Crystal, Symmetry, Method, Result
Ca3AgZn, P2_1/m, r²SCAN, interband ε2 at 0.5 eV 95; interband ε2 at 0.75 eV 48; interband ε2 at 1 eV 33; interband ε2 at 1.25 eV 18; interband ε2 at 1.5 eV 12; interband ε2 at 2 eV 6.4
CeYCu2Si2, P-3m1, r²SCAN, interband ε2 at 3 eV 7.5; interband ε2 at 5 eV 10
Zr5BBi3, P63/mcm, r²SCAN, interband ε2 at 3 eV 15; interband ε2 at 5 eV 12
V2C, P-3m1, r²SCAN, interband ε2 at 0.5 eV 76; interband ε2 at 0.75 eV 54; interband ε2 at 1 eV 40; interband ε2 at 1.25 eV 33; interband ε2 at 1.5 eV 31; interband ε2 at 2 eV 30
Ca2MgIr3Si4, P-4m2, r²SCAN, interband ε2 at 3 eV 8.1; interband ε2 at 5 eV 5.7
Fe6CoIr, Cmmm, r²SCAN, interband ε2 at 3 eV 17; interband ε2 at 5 eV 6.6
Sr2IrN2, I4/mmm, r²SCAN, interband ε2 at 0.5 eV 24; interband ε2 at 0.75 eV 7.6; interband ε2 at 1 eV 3.8; interband ε2 at 1.25 eV 0.94; interband ε2 at 1.5 eV 3.2; interband ε2 at 2 eV 3.0
Ag5BiS5, C2/m, r²SCAN, interband ε2 at 3 eV 8.5; interband ε2 at 5 eV 7.6
TiCoNi2, P4/mmm, r²SCAN, interband ε2 at 0.5 eV 22; interband ε2 at 0.75 eV 23; interband ε2 at 1 eV 25; interband ε2 at 1.25 eV 33; interband ε2 at 1.5 eV 40; interband ε2 at 2 eV 59
Fe3GaAl, R-3m, r²SCAN, interband ε2 at 0.5 eV 62; interband ε2 at 0.75 eV 40; interband ε2 at 1 eV 30; interband ε2 at 1.25 eV 29; interband ε2 at 1.5 eV 26; interband ε2 at 2 eV 24
Ni2GaTe3, P-3m1, r2SCAN+rVV10, interband ε2 at 0.5 eV 59; interband ε2 at 0.75 eV 43; interband ε2 at 1 eV 50; interband ε2 at 1.25 eV 47; interband ε2 at 1.5 eV 35; interband ε2 at 2 eV 21
AgAuBi, F-43m, r²SCAN, interband ε2 at 0.5 eV 27; interband ε2 at 0.75 eV 31; interband ε2 at 1 eV 20; interband ε2 at 1.25 eV 11; interband ε2 at 1.5 eV 4.6; interband ε2 at 2 eV 11
MgPtZn2, Fm-3m, r²SCAN, interband ε2 at 0.5 eV 33; interband ε2 at 0.75 eV 30; interband ε2 at 1 eV 14; interband ε2 at 1.25 eV 6.4; interband ε2 at 1.5 eV 3.8; interband ε2 at 2 eV 1.9
SrCaRhCu, Amm2, r²SCAN, interband ε2 at 0.5 eV 52; interband ε2 at 0.75 eV 41; interband ε2 at 1 eV 27; interband ε2 at 1.25 eV 20; interband ε2 at 1.5 eV 20; interband ε2 at 2 eV 13
MnAu3Zn4, I4/mmm, r²SCAN, interband ε2 at 3 eV 14; interband ε2 at 5 eV 4.4
LaGaSi, Pmma, r²SCAN, interband ε2 at 0.5 eV 48; interband ε2 at 0.75 eV 38; interband ε2 at 1 eV 32; interband ε2 at 1.25 eV 33; interband ε2 at 1.5 eV 30; interband ε2 at 2 eV 19
Y3Mg3Ir2Pd, P-62m, r²SCAN, interband ε2 at 3 eV 12; interband ε2 at 5 eV 4.6
HfNbS4, P2/m, r2SCAN+rVV10, interband ε2 at 0.5 eV 2.4; interband ε2 at 0.75 eV 0.98; interband ε2 at 1 eV 1.1; interband ε2 at 1.25 eV 2.0; interband ε2 at 1.5 eV 3.6; interband ε2 at 2 eV 9.1
LaPd6Sn, P4/mmm, r²SCAN, interband ε2 at 3 eV 14; interband ε2 at 5 eV 8.6
SrPdSnSb, Cmcm, r2SCAN+rVV10, interband ε2 at 0.5 eV 41; interband ε2 at 0.75 eV 35; interband ε2 at 1 eV 33; interband ε2 at 1.25 eV 22; interband ε2 at 1.5 eV 16; interband ε2 at 2 eV 16
Pd5PtAg6, Immm, r²SCAN, interband ε2 at 0.5 eV 20; interband ε2 at 0.75 eV 15; interband ε2 at 1 eV 19; interband ε2 at 1.25 eV 19; interband ε2 at 1.5 eV 17; interband ε2 at 2 eV 14
Y3IrO, Cmcm, r²SCAN, interband ε2 at 0.5 eV 64; interband ε2 at 0.75 eV 26; interband ε2 at 1 eV 22; interband ε2 at 1.25 eV 20; interband ε2 at 1.5 eV 18; interband ε2 at 2 eV 11
Ba2Zr2O5, Imma, r²SCAN, interband ε2 at 0.5 eV 12; interband ε2 at 0.75 eV 5.8; interband ε2 at 1 eV 3.7; interband ε2 at 1.25 eV 2.4; interband ε2 at 1.5 eV 1.4; interband ε2 at 2 eV 2.0
LaPd4Au, F-43m, r²SCAN, interband ε2 at 3 eV 14; interband ε2 at 5 eV 9.2
CaScPt, Pnma, r²SCAN, interband ε2 at 0.5 eV 51; interband ε2 at 0.75 eV 33; interband ε2 at 1 eV 23; interband ε2 at 1.25 eV 23; interband ε2 at 1.5 eV 23; interband ε2 at 2 eV 12
Ti2PtAs2, P63/mmc, r²SCAN, interband ε2 at 3 eV 11; interband ε2 at 5 eV 8.8
HgCd3O4, Pmn21, r²SCAN, interband ε2 at 3 eV 2.2; interband ε2 at 5 eV 2.1
SrCaCu, C2/m, r²SCAN, interband ε2 at 3 eV 3.4; interband ε2 at 5 eV 2.1
Mo4Rh2Ir3, C2/m, r²SCAN, interband ε2 at 0.5 eV 142; interband ε2 at 0.75 eV 91; interband ε2 at 1 eV 66; interband ε2 at 1.25 eV 52; interband ε2 at 1.5 eV 46; interband ε2 at 2 eV 41
YCoSi3, I4mm, r²SCAN, interband ε2 at 0.5 eV 39; interband ε2 at 0.75 eV 33; interband ε2 at 1 eV 23; interband ε2 at 1.25 eV 27; interband ε2 at 1.5 eV 35; interband ε2 at 2 eV 27
Fe2Rh4InAl, P4/mmm, r²SCAN, interband ε2 at 0.5 eV 17; interband ε2 at 0.75 eV 18; interband ε2 at 1 eV 17; interband ε2 at 1.25 eV 18; interband ε2 at 1.5 eV 25; interband ε2 at 2 eV 28
CaMgIn, I4/mmm, r²SCAN, interband ε2 at 0.5 eV 49; interband ε2 at 0.75 eV 30; interband ε2 at 1 eV 23; interband ε2 at 1.25 eV 24; interband ε2 at 1.5 eV 23; interband ε2 at 2 eV 13